Compound	Space group	System	Functional	Remark	Net magnetic moment [μB/atom]	lab value
Na3C2O6	Pnnm, No. 58	-	DFT (r2SCAN)	-	0.09	-
CuMg2Nb2O8	C2/c	-	DFT (r2SCAN)	-	0.00	-
Ga6Fe6Yb	Immm, No. 71	-	DFT (r2SCAN)	-	0.95	-
InRhTiMg	P4mm, No. 99	-	DFT (r2SCAN)	-	0.00	-
Ga12Mo	Im-3m, No. 229	-	DFT (r2SCAN)	-	0.00	-
Ir7Ni7Ta4Se2	Immm, No. 71	-	r2SCAN+rVV10	-	0.00	-
ZnAg2SiSe4	I-4, No. 82	-	r2SCANh	-	0.00	-
Mn3Rb4F10	I4/mmm, No. 139	-	r2SCAN+U	-	0.00	-
fluorite-type LuH2	Fm-3m	-	DFT (r2SCAN)	-	0.00	-
Cd6K12Te11	Cm, No. 8	-	r2SCAN+rVV10	-	0.00	-
Fe6PtPdAg2	P4mm	on the lattice of Fe6PtPdNi2	hybrid DFT (HSE06)	-	1.93	-
dicobalt boride	I4/mcm, No. 140	at p = 2.5 GPa	DFT (r2SCAN)	-	0.88	Co2B (Al2Cu type, I4/mcm) at ambient pressure: saturation moment per atom = 0.507 μB (bulk magnetic measurements)
Fe5Ge2	P63cm, No. 185	-	DFT (r2SCAN)	-	1.83	-
CaCd2	Imma	-	DFT (r2SCAN)	-	0.00	-
cobalt thiocyanate	C2/m, No. 12	-	r2SCAN+U	-	0.00	-
SmCs3Sb2	Pccm, No. 49	-	r2SCAN+rVV10	4f moments left out	0.00	-
SrV6O11	Cmcm	-	r2SCAN+U	-	0.33	-
Pd3Cu5Co	Imm2, No. 44	-	DFT (PBEsol)	-	0.24	-
L10 MnGa	P4/mmm	-	DFT (r2SCAN)	-	0.00	-
rubidium dichromate	P-1, No. 2	-	DFT (r2SCAN)	-	0.00	-
AlNi5Se2	I4/mmm, No. 139	-	r2SCAN+rVV10	-	0.00	-
AlRuLa2O6	R-3, No. 148	-	DFT-LDA	-	0.10	-
Fe2CoPt2Ni	P4mm	-	r2SCAN+rVV10	-	1.62	-
HfO2	Pbcn	-	hybrid DFT (HSE06)	-	0.00	-